When GdMo2Al4 in I4/mmm is calculated with r²SCAN, the electronic DOS at the Fermi energy is 0.49 per eV per atom.

We ran rev-vdW-DF2 on SrHgSi in P6_3/mmc and found that its theoretical bandgap is 0.00 eV.

We ran r2SCAN + SOC on conduction-band electrons in Li3Zn2SbO6 in C2/m and found that its S at carrier concentration 1e+18 cm⁻³ and T = 900 K is -529 uV/K, its S at carrier concentration 1e+19 cm⁻³ and T = 900 K is -333 uV/K and its S at carrier concentration 1e+20 cm⁻³ and T = 900 K is -152 uV/K.

When the neutral yttrium vacancy (3-fold site) in Y5Ni2As in Fmmm (32-atom host supercell) is calculated with r²SCAN, the DOS within ~0.4 eV of EF is 0.800 states/eV per atom.

We ran r²SCAN on RbPbIO6 in P6_322 and found that its slope of Eg versus pressure is 45.6 meV/GPa, its theoretical slope of Eg versus the natural logarithm of volume is -1.58 eV, its theoretical volume deformation potential of the minimum direct band gap is -1.96 eV and its bulk modulus B is 34.7 GPa.

We ran r2SCAN+U on Cs4KNiO4 in P2_1/c and found that its formation enthalpy is -1.24 eV/atom.

When BaAgCmTe3 in Cmcm is calculated with r2SCAN+rVV10 shifted to the HSE06 gap, the static index of refraction (electronic only) is 2.85, the ion-clamped dielectric constant is 8.14, the refractive index at a wavelength of 589 nm is 3.32, the long-wavelength Δn is 0.072, the double refraction for 589 nm light is 0.077 and the threshold energy for direct absorption of 1 per micrometer is 2.06 eV.

We ran r2SCAN+rVV10 on C14H9CuN6S in P-1 and found that its formation energy relative to the convex hull is 238 meV/atom, its energy of cohesion is 5.26 eV/atom and its mass per unit volume is 1.84 g/cc.